Formula	Space group	Method	Remark	Result
magnesium hexafluorosilicate	Fm$\bar{3}$m, cubic	PET-MAD-S 1.6 (machine-learned potential)	-	volume of the conventional unit cell 391.9 Å³; number of atoms in the cell 32
GaS$_{4}$TlZn	I$\bar{4}$, tetragonal	r²SCAN+rVV10	-	volume of the conventional unit cell 313.3 Å³; number of atoms in the cell 14
Ni$_{9}$Sb$_{10}$Ti$_{10}$	P1, triclinic	r2SCAN	-	unit cell volume (29 atoms) 509.8 Å³
Al$_{2}$SeTe	R3m, rhombohedral	PBE+D3(BJ)	-	unit-cell volume (hexagonal axes) 656.9 Å³; number of formula units Z 6
AgInP$_{2}$Se$_{6}$	R3, rhombohedral	rev-vdW-DF2	-	cell volume (hexagonal axes, 30 atoms) 733.2 Å³
AsMoPTa	Imm2, orthorhombic	LDA	-	unit-cell volume 122.6 Å³; number of atoms in the cell 8
Hf$_{2}$O$_{8}$TiV	C222, orthorhombic	MACE-MPA-0 (machine-learned potential)	-	unit cell volume 310.4 Å³; number of formula units Z 2
CuTh$_{2}$	I4/mcm, tetragonal	PBEsol	-	unit cell volume 291.8 Å³; number of atoms in the cell 12
N$_{3}$Y$_{2}$	P$\bar{3}$m1, trigonal	LDA	-	cell volume (Z = 1) 67.76 Å³
Rb2CuCl4	Cmce	revPBE	-	volume of the conventional unit cell (Z = 4) 936.6 Å³
SnTi$_{3}$	Fm$\bar{3}$m, cubic	r2SCAN	-	unit cell volume (Z = 4) 287.0 Å³
ClNZn$_{2}$	R3m, rhombohedral	PBE+D3(BJ)	-	cell volume (hexagonal axes, 12 atoms) 198.3 Å³
AlAu$_{14}$Cr	Amm2, orthorhombic	r2SCAN	-	cell volume 555.8 Å³; number of formula units Z 2; volume per atom 17.37 Å³
BaBiCdF	P4/nmm, tetragonal	PET-MAD-S 1.6 (machine-learned potential)	-	cell volume (Z = 2) 215.8 Å³; volume per atom 26.98 Å³
CeCuFrS$_{3}$	Cmcm, orthorhombic	r²SCAN+rVV10	-	unit cell volume 648.5 Å³; number of atoms in the cell 24
Cd4Si3GeP4As4	P1	HSE06	-	volume of the conventional unit cell 365.7 Å³; number of formula units Z 1; volume per atom 22.86 Å³
Pt5GeP	P4/mmm	PBEsol	-	unit cell volume (7 atoms) 105.7 Å³
ordered Al$_{0.75}$In$_{0.25}$P	P$\bar{4}$3m, cubic	PBE+D4	-	conventional cell volume (8 atoms) 171.2 Å³
AlB2-type HfB2	P6/mmm	PBEsol	-	cell volume V 29.19 Å³; number of atoms in the cell 3
Ge$_{3}$VZr$_{4}$	I4/mcm, tetragonal	PET-OMat-S (machine-learned potential)	-	unit cell volume (32 atoms) 590.4 Å³
Ba$_{2}$MnO$_{6}$Ta	Fm$\bar{3}$m, cubic	r²SCAN+rVV10	not the ground state	unit cell volume (40 atoms) 526.3 Å³
Ga$_{2}$GdIr$_{6}$Y$_{3}$	R3m, rhombohedral	r2SCAN	-	unit-cell volume (hexagonal axes, Z = 3) 643.9 Å³
MoOCl2	C2/m	r²SCAN+D3	-	volume of the conventional unit cell 305.0 Å³; number of formula units Z 4; volume per atom 19.06 Å³
fluorite-type strontium chloride	Fm$\bar{3}$m, cubic	LDA	-	unit cell volume 314.3 Å³; number of formula units Z 4
CuMoNb	P4/nmm, tetragonal	PBEsol	-	cell volume 89.33 Å³; number of formula units Z 2
Pb$_{6}$Se$_{8}$Si	F$\bar{4}$3m, cubic	PBEsol	-	volume of the conventional unit cell (60 atoms) 2276 Å³
CdCoOS	P4/nmm, tetragonal	PBEsol	-	unit cell volume 116.5 Å³; number of formula units Z 2; volume per atom 14.56 Å³
GeS$_{2}$Y$_{3}$	P$\bar{3}$m1, trigonal	PBEsol	-	unit cell volume (Z = 1) 131.1 Å³
anatase hafnium oxide	-	PBEsol	-	unit cell volume (12 atoms) 167.1 Å³
LaYTi2O6	P4/mmm	SevenNet-0 (machine-learned potential)	-	cell volume 120.8 Å³; number of atoms in the cell 10; volume per atom 12.08 Å³
ordered Sn$_{0.75}$Si$_{0.25}$	P3m1, trigonal	RPBE	-	unit cell volume (4 atoms) 131.8 Å³; volume per atom 32.95 Å³
Ir$_{4}$La$_{3}$Zr$_{7}$	C2/m, monoclinic	r2SCAN	-	conventional cell volume 655.2 Å³; number of formula units Z 2